Simulation summary

BLYP run on KMnCl3 [P4/mbm], (100) surface, 10.3 Å film (remark: not the ground state) finished: surface electron affinity = 4.04 eV
r²SCAN run on Sr2PtCu [Amm2] finished: unscreened plasma energy of free electrons = 3.79 eV, least unscreened plasma energy over polarisations = 2.81 eV, lowest plasmon = 6.66 eV, plasmonic quality −ε1/ε2 at 633 nm = 0.09, sunlight absorbed by an opaque piece = 51 %, daylight through a 10 nm film = 39 %
r2SCAN+U run on B2BrCeO4 [P-1, no. 2] finished: site moments (Ce) = 0.95 μB
CAM-B3LYP run on FeSi-type osmium monosilicide [P213, no. 198], at the r²SCAN equilibrium geometry finished: calculated band gap = 3.69 eV [measured: band gap 0.34 eV (direct)]